DFT results

crystal & space group & system & method & remark & result \\
\hline
alpha-Al₂O₃ & - & aluminum–oxygen divacancy (Va_Al–Va_O) & hybrid DFT (HSE06) & v_Al–v_O(+3) can rearrange into a lower defect; the host may rearrange around v_Al–v_O(+3) & net spin moment (charge +3) 2 μB \\
diamond cubic Si & Fd3̄m, no. 227 & Sb–H defect pair (Sb_Si–Hᵢ) & hybrid DFT (HSE06) & - & net spin moment (charge +2) 0 μB; net spin moment (charge 0) 0 μB \\
monoclinic HfO2 & P21/c & Si on Hf's site next to Ta on Hf's site & hybrid DFT (HSE06) & some electrons of Si_Hf–Ta_Hf(-2) may be the host's own & net spin moment (charge -2) 1 μB \\
wurtzite ZnO & P63mc & N on O's site next to interstitial H & hybrid DFT (HSE06) & - & net spin moment (charge +1) 1 μB; net spin moment (charge 0) 0 μB \\